Cu2 F8 Li1 Lu1 (No. 97) was studied in HSE, where its calculated E_gap equals 5.53 eV.